At the r²SCAN with HSE06 band edges level, a missing O atom in monoclinic NaY(PO4)F [C2/m] (site 4i at 0.24 0 0.99, in the growth that favours it most) shows a formation energy E_f of the defect with charge +2 for a Fermi level at the top of the valence band of -5.33 eV, a formation energy E_f of the defect with charge +1 for a Fermi level at the top of the valence band of -1.83 eV, a formation energy E_f of the defect with charge 0 for a Fermi level at the top of the valence band of 1.09 eV, a formation energy E_f of the defect with charge -1 for a Fermi level at the top of the valence band of 8.17 eV and a formation energy E_f of the defect with charge -2 for a Fermi level at the top of the valence band of 14.57 eV.
According to r2SCAN meta-GGA, tetragonal Pu2Ti2O5S2 [I4/mmm] has a V/N of 15.3 Å³/atom.
At the r²SCAN+rVV10 level, PuBr3-type NdBr3 (at 300 K) shows a median speed of the phonons responsible for heat conduction along the easiest heat-flow direction of 1.6 km s⁻¹ and a median relaxation time τ of the heat carriers in the direction of maximum thermal conductivity of 8.1 ps.
According to r²SCAN+rVV10, SrGa2S4 [Cccm] has a calculated band gap E_g of 3.09 eV. In the lab, SrGa2S4 (orthorhombic, Fddd) shows a band gap of 4.4 eV.
According to DFT (PBEsol), orthorhombic ordered Ba0.75Ca0.25Te [Cmmm] (+1% biaxial strain in the (001) plane) has an ε_s of 14.2.
At the r²SCAN+U level, trigonal RbSrPuCl6 [P-31c] shows an electric field gradient V_zz at Rb of 0.31 ×10²¹ V/m², an EFG asymmetry (Rb) of 0.70, an absolute value of the nuclear quadrupole coupling constant of rubidium of 0.993 MHz, a highest pure quadrupole resonance frequency of rubidium of 0.536 MHz, an electric field gradient V_zz at Sr of 2.24 ×10²¹ V/m² and an EFG asymmetry (Sr) of 0.15.
At the r2SCAN meta-GGA level, Ca6GaN5 [P63/mcm] shows a phonon frequency ω of the mode with the highest Raman intensity of 194 1/cm, a strongest Raman peak area as % of total spectral area of 56, a Raman scattering efficiency of the most intense mode of 1300 ×10⁻⁹ per cm per sr, a combined scattering efficiency of all Raman-active modes of 2300 ×10⁻⁹ per cm per sr and a Tr(ε_∞)/3 of 5.12.
At the r²SCAN+rVV10 shifted to the HSE06 gap level, monoclinic C9H11ClN6O2 [P21] shows a direct absorption edge (α = 1 μm⁻¹) of 3.55 eV, a calculated excess of the optical onset over the energy gap of 0.03 eV, a direct absorption edge (α = 10 μm⁻¹) of 3.55 eV, an absorption coefficient at 589 nm from direct transitions of 0.00 per μm and a theoretical maximum power conversion efficiency of a 0.5 μm thick solar cell from direct absorption of 1.1 %.
According to r²SCAN0, rutile MnF2 has a second-order elastic constant C33 of 180 GPa, a second-order elastic constant C44 of 30.8 GPa and a second-order elastic constant C66 of 77.5 GPa. In the lab, it shows a C33 of 162.8 GPa (rutile, single crystal, ultrasonic light diffraction), a C44 of 30.9 GPa (rutile, single crystal, resonance frequency) and a C66 of 67.7 GPa (rutile, single crystal, ultrasonic light diffraction).
At the r2SCAN meta-GGA level, the (010) surface of Nb6I13F [Aea2] shows a surface ionization potential of 5.29 eV.
At the r²SCAN+U level, trigonal LaYNpO6 [P-31c] shows a La 5d electron count per atom (filled states) of 1.0, a barycentre of the filled part of the La 5d band referenced to the valence band edge E_v of -2.50 eV, a La 4f electron count per atom (filled states) of 0.2, a barycentre of the filled part of the La 4f band referenced to the valence band edge E_v of -1.55 eV, an Y 4d electron count per atom (filled states) of 1.1 and a barycentre of the filled part of the Y 4d band referenced to the valence band edge E_v of -2.35 eV.
At the r²SCAN+rVV10 level, trigonal GeO2(10-10)/MgBr2(0001) shows a d_min (film–substrate) of 1.88 Å.
At the r2SCAN meta-GGA level, rhombohedral EuGe(BO3)2 [R-3] shows an electric field gradient V_zz at O of 8.63 ×10²¹ V/m², an EFG asymmetry (O) of 0.87, an absolute value of the nuclear quadrupole coupling constant of oxygen of 5.34 MHz and a highest pure quadrupole resonance frequency of oxygen of 1.44 MHz.
According to mBEEF, tetragonal Ti3Ir2Pt [P4/mmm] (-1.2% biaxial strain in the (001) plane) has an electronic density of states near the Fermi level (within about 0.2 eV) of 0.866 states/eV per atom, a strain energy of 7.555 meV atom⁻¹ and an average in-plane normal stress (+ tensile, − compressive) of -5.740 GPa.
At the r2SCAN meta-GGA level, a (102)-oriented surface of tetragonal Fe2Rh3Pd [P4/mmm] shows a specific surface energy of 2.25 J m-2.
At the r2SCAN meta-GGA level, cubic NaCu3Ru4O12 [Im-3] shows a formation enthalpy of -1.14 eV atom⁻¹.